| crystal | space group | theory | remark | result |
|---|---|---|---|---|
| AuO2 | Fm-3m | DFT (LDA) | - | volume of the conventional unit cell (Z = 4) 133.1 Å³ |
| SrMgGa4 | P6/mmm | MS1 | - | volume of the conventional unit cell 129.3 Å³; number of formula units Z 1 |
| Sn11C | P3m1 | optPBE-vdW | - | unit-cell volume 404.0 Å³; number of atoms in the cell 12 |
| Cu6ZnSn | P4/mmm | DFT-r2SCAN | - | conventional cell volume (Z = 1) 116.8 Å³ |
| YScN2 | C2/m | DFT-PBEsol | - | cell volume (Z = 4) 203.6 Å³ |
| Ca2Mg3Ag | R-3m | DFT-r2SCAN | - | cell volume V (hexagonal axes) 468.7 Å³; number of atoms in the cell 18 |
| Ca2BiScO6 | P21/c | DFT-r2SCAN | - | cell volume V 257.0 Å³; number of formula units Z 2 |
| ScPd4ZnIn2 | Immm | DFT-r2SCAN | - | cell volume (32 atoms) 534.8 Å³; volume per atom 16.71 Å³ |
| La3AuCl3 | I4132 | r2SCAN+rVV10 | - | volume of the conventional unit cell (56 atoms) 1717 Å³ |
| Zn2PbGeO6 | R3 | PET-OMAD-S (machine-learned potential) | - | unit cell volume (hexagonal axes) 329.3 Å³; number of atoms in the cell 30 |
| ordered Si0.75Ge0.25 | Fm-3m | vdW-DF-cx | - | conventional cell volume (16 atoms) 259.7 Å³; volume per atom 16.23 Å³ |
| NiAl2 | P21/m | EAM (force field) | doubtful: it relaxed to a cell whose proportions differ from the given one's by over 8% | volume of the unit cell (6 atoms) 89.47 Å³ |
| HfV6Rh | P1 | DFT-r2SCAN | - | cell volume (Z = 10) 1148 Å³ |
| gamma′-WCo3 | - | optB88-vdW | - | conventional cell volume 46.23 Å³; number of formula units Z 1; volume per atom 11.56 Å³ |
| ScVGe | I4/mmm | DFT-r2SCAN | - | unit cell volume (Z = 4) 204.2 Å³ |
| FeAsO4 | P-1 | r2SCAN+U | - | unit cell volume (12 atoms) 164.9 Å³ |
| Zn2CrO4 | I-42d | r2SCAN+U | - | unit cell volume 339.6 Å³; number of atoms in the cell 28; volume per atom 12.13 Å³ |
| Cd2Bi2Te5 | P-3m1 | rev-vdW-DF2 | - | cell volume 303.9 Å³; number of formula units Z 1 |
| Mg3ZnSe3Te | Pmm2 | DFT-PBEsol | - | unit cell volume 213.8 Å³; number of formula units Z 1; volume per atom 26.72 Å³ |
| Al8PAs4Sb3 | R3m | PET-MAD-S 1.6 (machine-learned potential) | - | volume of the conventional unit cell (hexagonal axes) 1199 Å³; number of formula units Z 3 |
| FeCoAlSi | F-43m | DFT-r2SCAN | - | volume of the conventional unit cell 170.9 Å³; number of formula units Z 4 |
| AuAgMg2 | Fm-3m | DFT-PBE | - | cell volume V 290.2 Å³; number of atoms in the cell 16 |
| chalcostibite CuSbS2 | - | RPBE | - | volume of the unit cell (16 atoms) 358.2 Å³ |
| MgSnN2 | Ima2 | PET-OMat-S (machine-learned potential) | - | unit cell volume 277.0 Å³; number of atoms in the cell 16 |